Calculated properties

Formula & Symmetry & System & Method & Result \\
\hline
cadmium pyroantimonate & Fd-3m, no. 227 & at T = 300 K & r2SCAN meta-GGA & cubic forces at classical thermal displacements percent of harmonic 14; four phonon percent of heat carrying phonons scattering 14; tunnelling percent of conductivity 8 \\
Ga2 Ge1 O4 & Ama2, no. 40 & at T = 600 K & r2SCAN meta-GGA & cubic forces at classical thermal displacements percent of harmonic 24; four phonon percent of heat carrying phonons scattering 41; tunnelling percent of conductivity 23 \\
Y2ScN3 & P-3m1 & at 600 K & r2SCAN meta-GGA & cubic forces at classical thermal displacements percent of harmonic 15; four phonon percent of heat carrying phonons scattering 16; tunnelling percent of conductivity 11 \\
C3 Ca3 N3 Rh1 & P6_3/m, no. 176 & at T = 300 K & r2SCAN meta-GGA & cubic forces at classical thermal displacements percent of harmonic 18 \\
Rb4La3CeSe8 & R-3m & at 300 K & r²SCAN+rVV10 & cubic forces at classical thermal displacements percent of harmonic 20; four phonon percent of heat carrying phonons scattering 10 \\
Al1 Ge1 P1 & P3m1, no. 156 & at T = 300 K & r2SCAN meta-GGA & cubic forces at classical thermal displacements percent of harmonic 15; four phonon percent of heat carrying phonons scattering 7; tunnelling percent of conductivity 0.00 \\
hafnium titanate & P-1, no. 2 & at T = 600 K & r2SCAN meta-GGA & cubic forces at classical thermal displacements percent of harmonic 18; four phonon percent of heat carrying phonons scattering 8; tunnelling percent of conductivity 23 \\
Cs2CoO3 & Cmce & at 300 K & r²SCAN+U & cubic forces at classical thermal displacements percent of harmonic 24; four phonon percent of heat carrying phonons scattering 16; tunnelling percent of conductivity 14 \\
AlGeSe & R-3m & at 600 K & r²SCAN+rVV10 & cubic forces at classical thermal displacements percent of harmonic 23; four phonon percent of heat carrying phonons scattering 16; tunnelling percent of conductivity 1 \\
barium gold scandium oxide Ba2AuScO6 & Fm-3m, no. 225 & at T = 300 K & r2SCAN meta-GGA & cubic forces at classical thermal displacements percent of harmonic 15; four phonon percent of heat carrying phonons scattering 7; tunnelling percent of conductivity 3 \\
intermetallic Zr2Pt2GaBi & I-42d, no. 122 & at T = 600 K & r2SCAN meta-GGA & cubic forces at classical thermal displacements percent of harmonic 20; four phonon percent of heat carrying phonons scattering 6; tunnelling percent of conductivity 5 \\
Cu2 Ge1 S4 Sr1 & C2, no. 5 & at T = 300 K & r2SCAN meta-GGA & cubic forces at classical thermal displacements percent of harmonic 21; four phonon percent of heat carrying phonons scattering 25; tunnelling percent of conductivity 17 \\